First-principles data

| Compound | Symmetry | Method | Remark | Unit cell volume [Å³] | Number of atoms in the cell |
|---|---|---|---|---|---|
| HfVN2 | Pmmn | HSE06 | not the ground state; doubtful | 82.53 | 8 |